According to r²SCAN+rVV10 with HSE06 band edges, Sc4C3 (110) grown on LaOF (100) has a valence band offset Ev(film) − Ev(substrate) of 3.98 eV and a conduction band offset Ec(film) − Ec(substrate) of -1.44 eV.
At the HSE06 level, ZnSnP2 (110) grown on CuGaSe2 (110) (remark: not checked against measurements) shows a valence band offset Ev(film) − Ev(substrate) of -0.03 eV and a conduction band offset Ec(film) − Ec(substrate) of 0.31 eV.
At the r²SCAN+rVV10 with HSE06 band edges level, ZnSnSb2 (110) grown on InGaSb2 (100) [zincblende (110)] (remark: not checked against measurements) shows a valence band offset Ev(film) − Ev(substrate) of -0.01 eV and a conduction band offset Ec(film) − Ec(substrate) of 0.24 eV.
At the r²SCAN+rVV10 with HSE06 band edges level, AlP (110) grown on ZnGeAs2 (110), lattice match 4 (remark: this method missed its lab check) shows a valence band offset Ev(film) − Ev(substrate) of -1.30 eV and a conduction band offset Ec(film) − Ec(substrate) of -0.05 eV.
At the r²SCAN+rVV10 with HSE06 band edges level, Se (10-10) grown on FeAs2 (010) shows a valence band offset Ev(film) − Ev(substrate) of 0.150 eV and a conduction band offset Ec(film) − Ec(substrate) of 0.401 eV.
At the r²SCAN+rVV10 with HSE06 band edges level, AlP (110) grown on RuAs2 (010) shows a valence band offset Ev(film) − Ev(substrate) of -0.257 eV and a conduction band offset Ec(film) − Ec(substrate) of 1.01 eV.
According to r²SCAN+rVV10 with HSE06 band edges, KNbO3 (100) grown on GaAs (100), lattice match 2 has a valence band offset Ev(film) − Ev(substrate) of -3.44 eV and a conduction band offset Ec(film) − Ec(substrate) of -1.45 eV.
At the r²SCAN+rVV10 with HSE06 band edges level, CaF2 (111) grown on CaZnF4 (101), lattice match 2 shows a valence band offset Ev(film) − Ev(substrate) of 0.00658 eV and a conduction band offset Ec(film) − Ec(substrate) of 1.68 eV.
At the r²SCAN+rVV10 with HSE06 band edges level, BaPdS2 (010) grown on GaAs (110) shows a valence band offset Ev(film) − Ev(substrate) of -0.883 eV and a conduction band offset Ec(film) − Ec(substrate) of -0.986 eV.
According to HSE06, F-43m CdS(100) on I-42d CdSnAs2(100), fit 3 (remark: not checked against measurements) has a valence band offset Ev(film) − Ev(substrate) of -1.73 eV and a conduction band offset Ec(film) − Ec(substrate) of 0.19 eV.
At the r²SCAN+rVV10 with HSE06 band edges level, PrN (100) grown on CaAgAs (10-10) (remark: 4f levels left out) shows a valence band offset Ev(film) − Ev(substrate) of -0.87 eV.
At the HSE06 level, cubic CdSe (110) grown on CdZnTe2 (100) [zincblende (110)], lattice match 3 (remark: this method missed its lab check) shows a valence band offset Ev(film) − Ev(substrate) of -0.79 eV and a conduction band offset Ec(film) − Ec(substrate) of -0.93 eV.